DFT results

Calculations on CsTl₂SbCl₆ in R3 with r²SCAN+rVV10 yield an average Cs Bader charge of 0.87 e, an average Tl Bader charge of 0.76 e, an average Sb Bader charge of 1.71 e and an average Cl Bader charge of -0.68 e.

Calculations on a Fm-3m Ag (111)/R-3m NaHoS₂ (0001) stack, lattice match 2 with r²SCAN+rVV10 (remark: this method failed a lab check: work of separation) yield a W_sep of 0.421 J m-2.

With r²SCAN, we obtain for SrLa₃Au₂ in Pmc2₁ a D(EF) with spin-orbit interaction of 0.99 per eV per atom.

With r²SCAN, we obtain for Ag₅Al₄ in C2/m (remark: metallic, and in good metals electrons carry most of the heat) a K/μ of 3.16, a longitudinal sound velocity of 4.47 km/s, a sound velocity vT (shear mode) of 2.11 km/s, a mean sound speed of 2.38 km/s, a Debye characteristic temperature of 278 K and a κ_min of 0.75 W/mK.

With r²SCAN with HSE06 band edges, we obtain for crystalline NbC/ZrO₂, interfacial oxygen 7 nm⁻² (remark: a learned potential made the glass; doubtful) a Schottky barrier height for holes of 3.739 eV.

With DFT-LDA, we obtain for a (11-20)-oriented surface of ordered Sr₀.₅Ca₀.₅AuSn in P-3m1 (4.8 Å thick film) a calculated electronic band gap of 0.00 eV.

Calculations on a Pm-3m ZrRu (110)/P-4m2 AlGaAs₂ (112) [zincblende (110)] stack with r²SCAN+rVV10 yield a shortest interatomic distance across the interface of 2.48 Å and an interface dipole Δ of -0.15 eV.

Calculations on Ti₄ZnInN₂ in P-6m2 with r²SCAN yield a minimum titanium–nitrogen bond distance d_min of 2.08 Å, a minimum titanium–zinc bond distance d_min of 2.80 Å and a minimum titanium–indium bond distance d_min of 2.97 Å.

Calculations on Rb4Pr3BiS8 in R-3m with HSE (remark: 4f levels left out) yield a calculated electronic band gap of 3.09 eV.

Calculations on the Pnma BaSi₂O₅ (100)/Pnnm InS (010) heterojunction with r²SCAN+rVV10 with HSE06 band edges yield a hole barrier from BaSi₂O₅ into InS of 0.26 eV and an electron barrier from InS into BaSi₂O₅ of 5.05 eV.

Calculations on a Hᵢ center in CaP₄O₁₁ in Cmce (defect formation energy minimized over growth conditions) with r²SCAN with HSE06 band edges yield a formation energy at the VBM for charge state +1 of -2.23 eV, a formation energy at the VBM for charge state 0 of 2.70 eV and a formation energy at the VBM for charge state -1 of 5.75 eV.

Calculations on the (113) surface of Y2CuGe3 in Fmmm with r²SCAN+rVV10 yield a γ_surf of 1.26 J m-2.